First-principles data

With HSE06, we obtain for a Hf_Si center in Si40N40O20 glass (average over sites) (remark: this method failed its lab check in oxides; a learned potential made the glass; the carrier often lies away from the defect) a transition level above valence band (+1/0) of 0.43 eV and a transition level below conduction band (+1/0) of 4.25 eV.
Calculations on a V_S center in PtN2S2 (C2/m, No. 12) with DD-RSH-CAM yield a transition level above valence band (-1/-2) of 2.80 eV and a transition level below conduction band (-1/-2) of 0.28 eV.